Within r2SCAN, Sc₄B₃C₄ (Cmmm, no. 65) is found to have a magnetic moment of 0.00 μB/formula unit.